formula, symmetry, theory, compression modulus [GPa]
C18H12Br5Fe2N6S6, R3, r²SCAN+rVV10, 14
Sc4MgAg3, Pmmm, r2SCAN, 77
MgZn2MnS4, I-42m, r2SCAN, 69
Mg2PdGa2, C2/m, r2SCAN, 73
ScAuPd4, F-43m, r2SCAN, 158
ScNi3Ga2, P6_3/mmc, PBEsol, 150
Sr4Ni3C5, C2/m, r2SCAN, 74
Ti3Si5C8, P3m1, PET-MAD-S 1.6 (machine-learned potential), 186
La2Rh4GaP3, P-4m2, r2SCAN, 157
Mn8CoNiPt6, Cmmm, r2SCAN, 169
Sc3Mg2, P4/mmm, r2SCAN, 53
Cs5Nb2S4Cl9, Immm, r²SCAN+rVV10, 19